{"compound": "KClF6", "space_group": "R-3", "method": "HSE06", "volume of the unit cell (hexagonal axes) [Å³]": 360.9, "number of atoms in the cell": 24, "volume per atom [Å³]": 15.04}
{"compound": "fcc palladium", "method": "PBEsol", "unit cell volume (4 atoms) [Å³]": 58.27}
{"compound": "L12 Ni₃Sn", "space_group": "Pm3̄m", "method": "OFR2", "cell volume [Å³]": 49.75, "number of atoms in the cell": 4}
{"compound": "monoclinic Te₂S₅", "space_group": "C2", "method": "r2SCAN+rVV10", "volume of the unit cell (Z = 18) [Å³]": 3470}
{"compound": "orthorhombic LiBaMnO₃", "space_group": "Immm", "method": "r2SCAN+U", "unit cell volume [Å³]": 360.2, "number of atoms in the cell": 24}
{"compound": "anatase titanium(IV) oxide", "method": "PBE", "unit cell volume [Å³]": 140.7, "number of formula units Z": 4}
{"compound": "cubic MgZn₃S₄", "space_group": "Pm3̄m", "method": "PBE", "unit cell volume [Å³]": 137.0, "number of formula units Z": 1}
{"compound": "C11H15ClN4O", "space_group": "P-1", "method": "r2SCAN+rVV10", "volume of the conventional unit cell (Z = 2) [Å³]": 585.0}
{"compound": "orthorhombic BaZnPb", "space_group": "Cmcm", "method": "PBEsol", "volume of the conventional unit cell [Å³]": 380.4, "number of formula units Z": 4}
{"compound": "orthorhombic AgNiP", "space_group": "Pnma", "method": "LDA", "volume of the conventional unit cell [Å³]": 158.9, "number of atoms in the cell": 12, "volume per atom [Å³]": 13.24}
{"compound": "monoclinic ordered Mg₀.₅Cd₀.₂₅Hg₀.₂₅Se₀.₂₅Te₀.₇₅", "space_group": "Pm", "method": "r2SCAN", "unit cell volume [Å³]": 262.1, "number of atoms in the cell": 8}
{"compound": "Be2CdHgSe4", "space_group": "I-42m", "method": "PBEsol", "volume of the unit cell (16 atoms) [Å³]": 354.5}